Simulation summary

dibismuth trimolybdenum dodecaoxide (P21/c) by rev-vdW-DF2 → cell volume (68 atoms) 957.4 Å³, volume per atom 14.08 Å³
Ga2TeSe (R3m) by PET-OMAD-S+D3(BJ) (machine-learned potential) → cell volume V (hexagonal axes) 303.3 Å³, number of formula units Z 3